Calculated properties

Formula  Space group  System  Method  Remark  Result
TaNbRhAu  P4mm  -  r2SCAN  -  wavelength of the dip in R(λ) 740 nm; dip reflectivity R_dip 52 %
usovite-type Ba2CaCuCr2F14  -  -  r2SCAN+U and HSE06  -  wavenumber of the most intense infrared band 510 cm⁻¹; intensity of the strongest IR band 817 km/mol; total integrated IR intensity 5145 km/mol; highest LO frequency of the IR-active modes 626 cm⁻¹
Sc6NiBi2  P-62m  -  r2SCAN  -  density of electronic states at εF 0.65 per eV per atom
PtIn14Ge6S28  P-1  (011) surface plane  r2SCAN  -  surface energy γ 0.26 J m⁻²
Mo6Ni7  R-3m  -  r2SCAN  -  density 9.96 g cm⁻³; decomposition energy ΔEd (compound minus competing phases) 34 meV per atom; crystal binding energy relative to isolated atoms 5.11 eV/atom; total DOS at the Fermi energy 0.97 per eV per atom
weberite Na2NiCrF7  -  -  r2SCAN+U  -  stiffness matrix element C44 44.2 GPa; stiffness matrix element C55 30.5 GPa; stiffness matrix element C66 41.9 GPa
HfN(100)–1L Bi2Te3 interface  -  -  r2SCAN+rVV10  -  unrelaxed work of separation W_sep 1.31 J m⁻²; equilibrium interlayer distance deq 2.92 Å; work function Φ of the contact 2.27 eV; change in vacuum level upon adsorption of the 2D material 1.77 eV
LaCu3Ni4O12  Im-3  -  r2SCAN+U  -  elastic shear modulus 93.2 GPa; Young's modulus (Y) 242 GPa; ν 0.30; density 6.58 g cm⁻³; bulk modulus (K) 198 GPa; universal anisotropy index A^U 0.01
RhPt2Ga8  C2/m  -  r2SCAN  -  density of states at the Fermi level with spin-orbit coupling 0.31 per eV per atom
cubic TaIr3(110) on top of tetragonal TaTe4(110)  -  -  r2SCAN+rVV10  -  work of separation 2.11 J m⁻²; d_min (film–substrate) 2.54 Å; Φ(film) − Φ(substrate) 0.686 eV
La2RhPd3Ge4  P-4m2  -  r2SCAN  -  volume per atom 19.2 Å³/atom
hexagonal Cr5Si3  P63/mcm  -  r2SCAN  -  site magnetic moment (max.) 2.80 μ_B; magnetization 0.32 T; spin polarization ratio at the Fermi energy (absolute value) 50 %; min(E_non-FM) − EFM -138 meV per magnetic atom
W4VC5  P-6m2  -  PET-OMat-S (machine-learned potential)  -  volume per atom 10.3 Å³/atom
CuAg12In3  P4/mmm  -  r2SCAN  -  lightness in the CIE L*a*b* color space 93; a* value -2; b* (CIELAB color) 13; colour coordinate C* (CIELAB) 13
Co5Al4Ge  P4/mmm  +1% uniaxial deformation along [001]  r2SCAN+rVV10  -  net magnetization 0.17 μ_B/atom
Ta4CN3  Pm-3m  (111) surface plane, terminated by 4 Ta, with CN3 beneath and, on the other side, CN3-terminated, with 4 Ta beneath  r2SCAN  -  mean surface excess energy per unit area 2.16 J m⁻²; mean surface stress (fxx + fyy)/2 (tension positive) 0.5 N/m
Nd2SiO4Se  Pbcm  -  r2SCAN  -  stiffness matrix element C11 210 GPa; stiffness matrix element C12 77.6 GPa; stiffness matrix element C13 55.1 GPa; stiffness matrix element C22 196 GPa; stiffness matrix element C23 65.2 GPa; stiffness matrix element C33 200 GPa
NbCoAl  P-62m  -  rMS-RPBEl  doubtful: it includes the strain energy of another functional's geometry  ΔHf -0.35 eV/atom
Zr6NiGa2  P-62m  (10-10) surface, ending in Zr over Ga  r2SCAN  -  surface energy γ 1.81 J m⁻²
BaAu  Fm-3m  -  r2SCAN  -  reflectivity at 450 nm 82 %; reflectivity at 550 nm 97 %; reflectivity at 633 nm 78 %; reflectivity at 650 nm 75 %
amorphous Zr0.46Hf0.31Ta0.23O2.115  -  -  r2SCAN+rVV10  a learned potential made the glass  cv (harmonic, 500 K) 0.400 J/(g K); cv (harmonic, 600 K) 0.414 J/(g K)
La2ScTe2S2  I4/mmm  -  r2SCAN+rVV10  -  magnitude of e²qQ/h at the Sc site 32.2 MHz; highest NQR transition frequency for Sc 6.91 MHz; principal EFG component Vzz at the Te site -3.76 ×10²¹ V/m²; Te-site field-gradient asymmetry parameter 0.00; principal EFG component Vzz at the S site -5.21 ×10²¹ V/m²; S-site field-gradient asymmetry parameter 0.13
In3Te  R-3m  -  r2SCAN+rVV10  -  nearest-neighbour In–Te distance 3.07 Å; shortest In–In bond length 3.08 Å
Cu3(AsO4)2  P-1  temperature: 300 K  r2SCAN  -  lattice thermal conductivity 6.9 W/(m K); κL (isotopically pure) 6.9 W/(m K); κ_lat (grain size 100 nm) 4.7 W/(m K); phonon thermal diffusivity Dph 2.7 mm²/s; volumetric heat capacity at constant volume 2.58 MJ/(m³ K); heat-capacity-weighted anharmonic phonon linewidth as a percentage of frequency 1.9
CuTiS3  Pnma  -  r2SCAN  -  σ_abs/V for a small spherical nanoparticle in water at λ = 400–700 nm 18 μm²/μm³; σ_abs/V for a small spherical nanoparticle in water at λ = 700–1350 nm 11 μm²/μm³
KCuUS3  Cmcm  -  r2SCAN  -  average Bader volume of K 21.3 Å3; average Bader volume of Cu 13.3 Å3; average Bader volume of U 19.4 Å3; average Bader volume of S 30.0 Å3
ilmenite-type MgSiO3  -  -  r2SCAN  -  single-axis rms displacement u_rms (Mg, 298 K) 0.064 Å; single-axis rms displacement u_rms (Si, 298 K) 0.051 Å; single-axis rms displacement u_rms (O, 298 K) 0.060 Å
MgTi2VO6  R3  -  r2SCAN+U  -  calculated minimum direct band gap 1.05 eV
AgNi(CO3)2  C2/c  -  r2SCAN+U  -  electron effective mass for density of states calculations 11 m₀; conduction band effective density of states Nc at 300 K 9.6e+20 cm^-3; energy of the next same-spin conduction band above the lowest conduction band 0.00 eV; hole effective mass 4.1 m₀; hole density-of-states effective mass 3.9 m₀; hole effective density of states (Nv) at 300 K 1.9e+20 cm^-3
Rh4SbAs3  Pm  -  r2SCAN  -  n(As 4s) per atom summed over filled states 1.6; occupied As 4s band center relative to the Fermi level -12.16 eV; n(As 4p) per atom summed over filled states 3.3; occupied As 4p band center relative to the Fermi level -4.78 eV
Y2CuSi  P2_1/m  -  r2SCAN  -  net magnetization 0.22 μ_B/atom
CsSrCdBr5  C2/c  -  r2SCAN+rVV10  -  ⟨q_Bader⟩(Cs) 0.86 e; ⟨q_Bader⟩(Sr) 1.59 e; ⟨q_Bader⟩(Cd) 1.04 e; ⟨q_Bader⟩(Br) -0.70 e